Ca2SBr2 [P-3m1] was studied in HSE06+D3, where its net moment equals 0.00 μB/formula unit.
Zr2I3Br3 [P-62m] was studied in r²SCAN+D4, where its net moment equals 0.00 μB/formula unit.
CoSn-type TaN was studied in r2SCAN, where its net moment equals 0.00 μB/formula unit.
Within PBE+D3, NH₄PCl₄ [P2₁] is found to have a net moment of 0.00 μB/formula unit.